Simulation summary

Crystal & Space group & Method & Unit-cell volume [Å³] & Number of formula units Z \\
\hline
V4C & I41/amd & PET-OMAD-S (machine-learned potential) & 229.7 & 4 \\